r2SCAN gives IrY$_3$Sr (P2$_1$/m, No. 11) an energy above hull (E$_{hull}$) of 86 meV/atom, a cohesion energy of 4.65 eV per atom, a Fermi-level density of states of 0.86 per eV per atom, a band value of the electronic specific heat coefficient of 10.15 mJ/(mol K²), a mass density of 5.64 g/cm^3 and a ΔE$_f$ with SOC of -0.386 eV per atom.